First-principles data

| compound | space group | method | elastic stiffness constant C11 [GPa] | elastic stiffness constant C12 [GPa] | elastic stiffness constant C13 [GPa] | elastic stiffness constant C22 [GPa] | elastic stiffness constant C23 [GPa] | elastic stiffness constant C33 [GPa] |
|---|---|---|---|---|---|---|---|---|
| V5W3O20 | P1, no. 1 | r²SCAN+U | 130 | 68.5 | 88.3 | 289 | 107 | 221 |